Computed values

r2SCAN+rVV10 shifted to the HSE06 gap run on monoclinic ordered Sr0.5Ca0.5I2 in P2/m finished: E_onset (direct absorption, α = 1/μm) = 5.27 eV, theoretical optical absorption onset relative to Eg = 0.76 eV, E_onset (direct absorption, α = 10/μm) = 5.41 eV, direct contribution to the absorption coefficient at 589 nm = 0.00 per μm, maximum theoretical PV efficiency for a 0.5-micrometer-thick absorber (direct absorption only) = 0.0 %